{"formula": "orthorhombic NbAu", "sg": "Pmma", "xc": "HSE06 hybrid DFT", "formation energy per atom [eV atom⁻¹]": -0.09}
{"formula": "zinc-blende MgSe", "xc": "HSE06+D3", "formation energy per atom [eV atom⁻¹]": -1.40, "experiment": "MgSe (phase not stated): formation enthalpy = -272.9 kJ/mol"}
{"formula": "CsYCdSe3", "sg": "Cmcm", "xc": "BLYP", "formation energy per atom [eV atom⁻¹]": -1.43}
{"formula": "tetragonal Li2PtAu5", "sg": "I4/mmm", "xc": "r2SCAN meta-GGA", "formation energy per atom [eV atom⁻¹]": -0.38}
{"formula": "monoclinic Ta2RuPd6", "sg": "C2/m", "xc": "r2SCAN meta-GGA", "formation energy per atom [eV atom⁻¹]": -0.35}
{"formula": "Li2V3SbO8", "sg": "R-3m", "xc": "r2SCAN+U", "formation energy per atom [eV atom⁻¹]": -2.32}
{"formula": "tetragonal Cu2AuZn3", "sg": "P4/mmm", "xc": "rSCAN", "formation energy per atom [eV atom⁻¹]": -0.14}
{"formula": "rhombohedral NaLuS2", "sg": "R-3m", "xc": "r2SCAN+rVV10", "formation energy per atom [eV atom⁻¹]": -2.12}
{"formula": "orthorhombic Sc3IrGa2AlGe2", "sg": "Amm2", "xc": "r2SCAN meta-GGA", "formation energy per atom [eV atom⁻¹]": -0.90}
{"formula": "Ir2GeB2", "sg": "I4/mmm", "xc": "OFR2", "formation energy per atom [eV atom⁻¹]": -0.13}
{"formula": "pyrite-type PbO2", "sg": "Pa-3", "xc": "DFT (PBEsol)", "formation energy per atom [eV atom⁻¹]": -0.89, "experiment": "PbO2 (P42/mnm): formation enthalpy = -274 kJ/mol, or -0.947 eV/atom (298 K)"}
{"formula": "tetragonal Ni7ZnSb2", "sg": "I4/mmm", "xc": "r2SCAN meta-GGA", "formation energy per atom [eV atom⁻¹]": -0.06}